Calculated properties

## HfGeO4 (I41/a), at 300 K
DFT (r2SCAN) results
cubic forces at classical thermal displacements percent of harmonic: 12
four phonon percent of heat carrying phonons scattering: 2
tunnelling percent of conductivity: 3

## Sr3Ga3SbSi2O14 (P321, no. 150), evaluated at temperature T = 600 K
DFT (r2SCAN) results
cubic forces at classical thermal displacements percent of harmonic: 21
four phonon percent of heat carrying phonons scattering: 27
tunnelling percent of conductivity: 50

## terbium cobaltate (Pnma, no. 62), evaluated at temperature T = 600 K
r2SCAN+U results
cubic forces at classical thermal displacements percent of harmonic: 20
four phonon percent of heat carrying phonons scattering: 9
tunnelling percent of conductivity: 11

## alpha-Sm2S3 (Pnma), at 600 K
DFT (r2SCAN) results
cubic forces at classical thermal displacements percent of harmonic: 22
four phonon percent of heat carrying phonons scattering: 10
tunnelling percent of conductivity: 19

## niobium(IV) oxide (C2, no. 5), evaluated at temperature T = 600 K
DFT (r2SCAN) results
cubic forces at classical thermal displacements percent of harmonic: 22
four phonon percent of heat carrying phonons scattering: 10
tunnelling percent of conductivity: 13

## BaHo2PdO5 (P4/mbm, no. 127), evaluated at temperature T = 600 K
DFT (r2SCAN) results
cubic forces at classical thermal displacements percent of harmonic: 21
four phonon percent of heat carrying phonons scattering: 16
tunnelling percent of conductivity: 32

## SrHfWO6 (P-31c, no. 163), evaluated at temperature T = 600 K
DFT (r2SCAN) results
cubic forces at classical thermal displacements percent of harmonic: 21
four phonon percent of heat carrying phonons scattering: 12
tunnelling percent of conductivity: 23

## Cu4HfTe4 (I-42m, no. 121), evaluated at temperature T = 600 K
r2SCAN+rVV10 results
cubic forces at classical thermal displacements percent of harmonic: 28
four phonon percent of heat carrying phonons scattering: 17
tunnelling percent of conductivity: 8

## Ga2Al2As2O9 (Pbam, no. 55), evaluated at temperature T = 300 K
DFT (r2SCAN) results
cubic forces at classical thermal displacements percent of harmonic: 13

## SrSe2 (I4/mcm, no. 140), evaluated at temperature T = 300 K
r2SCAN+rVV10 results
cubic forces at classical thermal displacements percent of harmonic: 20
four phonon percent of heat carrying phonons scattering: 9
tunnelling percent of conductivity: 5

## MoPt2-type VPt2, evaluated at temperature T = 300 K
DFT (r2SCAN) results
cubic forces at classical thermal displacements percent of harmonic: 16
four phonon percent of heat carrying phonons scattering: 8
tunnelling percent of conductivity: 1

## O-form phosphorus(V) oxide, evaluated at temperature T = 600 K
DFT (r2SCAN) results
cubic forces at classical thermal displacements percent of harmonic: 18

## CuAu-I ordered In0.5Ga0.5As (P-4m2, no. 115), evaluated at temperature T = 300 K
r2SCAN+rVV10 results
cubic forces at classical thermal displacements percent of harmonic: 17
four phonon percent of heat carrying phonons scattering: 12
tunnelling percent of conductivity: 0.00

## Sr2Mn2SnO8 (C2/m, no. 12), evaluated at temperature T = 300 K
r2SCAN+U results
cubic forces at classical thermal displacements percent of harmonic: 14
four phonon percent of heat carrying phonons scattering: 3
tunnelling percent of conductivity: 2

## W3MoTe2Se6 (P-6m2), at 600 K
r2SCAN+rVV10 results
cubic forces at classical thermal displacements percent of harmonic: 17
four phonon percent of heat carrying phonons scattering: 5
tunnelling percent of conductivity: 0.00

## Sr3Fe3TaSi2O14 (P321), at 300 K
r2SCAN+U results
cubic forces at classical thermal displacements percent of harmonic: 16
four phonon percent of heat carrying phonons scattering: 17
tunnelling percent of conductivity: 43

## Sr5SeS4 (C2/m), at 300 K
r2SCAN+rVV10 results
cubic forces at classical thermal displacements percent of harmonic: 17
four phonon percent of heat carrying phonons scattering: 7
tunnelling percent of conductivity: 2

## B4TeO8 (C2/c, no. 15), evaluated at temperature T = 300 K
DFT (r2SCAN) results
cubic forces at classical thermal displacements percent of harmonic: 10
four phonon percent of heat carrying phonons scattering: 5
tunnelling percent of conductivity: 5

## CoMnP2O7 (P1, no. 1), evaluated at temperature T = 300 K
r2SCAN+U results
cubic forces at classical thermal displacements percent of harmonic: 13
tunnelling percent of conductivity: 25

## disilver trioxide (Fdd2, no. 43), evaluated at temperature T = 300 K
DFT (r2SCAN) results
cubic forces at classical thermal displacements percent of harmonic: 15
four phonon percent of heat carrying phonons scattering: 6
tunnelling percent of conductivity: 2

## AuAsSe (Pca21, no. 29), evaluated at temperature T = 600 K
r2SCAN+rVV10 results
cubic forces at classical thermal displacements percent of harmonic: 24
four phonon percent of heat carrying phonons scattering: 18
tunnelling percent of conductivity: 2

## AgCuF6 (R-3, no. 148), evaluated at temperature T = 300 K
DFT (r2SCAN) results
cubic forces at classical thermal displacements percent of harmonic: 20
four phonon percent of heat carrying phonons scattering: 8
tunnelling percent of conductivity: 3

## SrRh2(SeO3)4 (P2/m, no. 10), evaluated at temperature T = 600 K
DFT (r2SCAN) results
cubic forces at classical thermal displacements percent of harmonic: 21
four phonon percent of heat carrying phonons scattering: 21
tunnelling percent of conductivity: 19

## Cs2Li2GeO4 (P-1, no. 2), evaluated at temperature T = 300 K
DFT (r2SCAN) results
cubic forces at classical thermal displacements percent of harmonic: 20
four phonon percent of heat carrying phonons scattering: 12
tunnelling percent of conductivity: 23